formula & symmetry & case & method & remark & result \\
\hline
GaAu$_4$Ba & C2/m & - & r2SCAN meta-GGA & - & cell volume per atom 22 Å3/atom \\
orthorhombic YMnAl2 & Cmcm & - & r2SCAN meta-GGA & - & elastic constant C$_{44}$ 65.3 GPa; elastic constant C$_{55}$ 93.8 GPa; elastic constant C$_{66}$ 47.4 GPa \\
NiAs-type NbS & - & +3% (10$\bar{1}$0) biaxial strain & HISS & - & calculated electronic band gap 0.0 eV \\
BaCaZr2O6 & Pmn21 & - & r2SCAN meta-GGA & - & mass density 5.43 g cm⁻³; ΔE vs. competing phases 41 meV/atom; atomization energy per atom 6.81 eV per atom \\
TlGaNpBr6 & P42nm & - & r2SCAN+U & - & cell volume per atom 40 Å3/atom \\
MoZrS$_3$Te & P3m1 & external pressure of 4 GPa & r2SCAN+D3(BJ) & - & near-Fermi-level density of states (DOS, window half-width ≈ 0.2 eV) 0.296 states/eV per atom; near-E$_F$ spin polarization 41.87 %; largest on-site spin moment 0.331 μ_B \\
Li2US3 & C2/m & - & r2SCAN meta-GGA & - & bulk elastic modulus 42 GPa \\
MoWBiNaO$_8$ & I$\bar{4}$ & - & r2SCAN meta-GGA & - & absolute value of the nuclear quadrupole coupling constant of molybdenum 0.928 MHz; maximum molybdenum nuclear quadrupole resonance (NQR) frequency 0.278 MHz \\
FePSe & P2$_1$/c & (100)-oriented surface, outermost layer Se, subsurface Fe & r2SCAN meta-GGA & - & E$_{surf}$ 0.6 J/m² \\
InCu$_2$BS$_4$ & I$\bar{4}$ & neutral indium vacancy, in the indium-rich limit & r2SCAN meta-GGA & - & energy of formation with atoms fixed at their unrelaxed positions 3.39 eV \\
GaRbPH & P3m1 & - & r2SCAN meta-GGA & - & ΔE$_{hull}$ 0.0 meV/atom; atomization energy per atom 2.80 eV per atom; mass density 3.64 g cm⁻³ \\
ZrCu$_2$Cs$_2$Te$_4$ & C222 & - & r2SCAN+rVV10 & - & Cu–Te nearest-neighbor distance 2.66 Å; Zr–Te nearest-neighbor distance 2.73 Å; Cs–Te nearest-neighbor distance 3.85 Å \\
NpPaNa$_2$Te$_4$ & P2/m & - & r2SCAN+rVV10 & - & density of states at the Fermi level with spin-orbit coupling 0.35 per eV per atom \\
MgCdHg2S4 & Pmm2 & - & PBEsol+D3(BJ) & doubtful: it includes the strain energy of another functional's geometry & formation enthalpy -0.6 eV per atom \\
hexagonal Co$_3$N & - & -0.8% (10$\bar{1}$0) biaxial strain & HSE06 hybrid DFT & - & calculated electronic band gap 0.0 eV \\
MoSi2-type Zr2Pd & I4/mmm & +3% shear strain between [110] and [001] & HSE06 hybrid DFT & - & minimum optical phonon frequency ω$_{min}$ at the Γ point (imaginary modes negative) 107.2 1/cm \\
Ir$_3$LaRa$_4$O$_{12}$ & C2/m & - & r2SCAN meta-GGA & - & effective mass of electrons along the crystallographic a axis 1.1 m_e; electron effective mass along b 4.2 m_e \\
NiCa & Cmcm & - & r2SCAN meta-GGA & - & formation enthalpy -0.1 eV per atom \\
AuCa$_4$LiSi$_2$ & I4/mcm & (411)-oriented surface & r2SCAN meta-GGA & - & WF 2.9 eV \\
Ir$_8$La$_3$Sr & R3m & - & r2SCAN meta-GGA & - & average net Bader charge per Sr atom 1.31 e; average net Bader charge per La atom 1.51 e; average net Bader charge per Ir atom -0.73 e \\
amorphous Zr55Si36Ta9 oxide & - & - & r2SCAN+rVV10 & a learned potential made the glass; this method failed its lab check; its conductivities tend to be low & κ$_{AF}$ at 100 K 0.397 W m-1 K-1; κ$_{AF}$ at 150 K 0.546 W m-1 K-1; κ$_{AF}$ at 200 K 0.653 W m-1 K-1; κ$_{AF}$ at 250 K 0.730 W m-1 K-1; κ$_{AF}$ at 400 K 0.863 W m-1 K-1; κ$_{AF}$ at 500 K 0.908 W m-1 K-1 \\
Sn$_4$Pd$_6$La & P$\bar{6}$m2 & - & r2SCAN meta-GGA & - & cell volume per atom 20 Å3/atom \\
Ga$_2$CaSe$_4$ & Fddd & gallium antisite on the calcium site, 8a position (0.12, 0.12, 0.12), optimal growth conditions for forming this defect & r2SCAN with HSE06 band edges & - & formation energy at the VBM for charge state +1 0.74 eV; formation energy at the VBM for charge state 0 1.60 eV; formation energy at the VBM for charge state -1 2.63 eV \\
Ta$_2$S$_5$ & C2/c & - & r2SCAN+rVV10 & - & formation enthalpy -0.9 eV per atom \\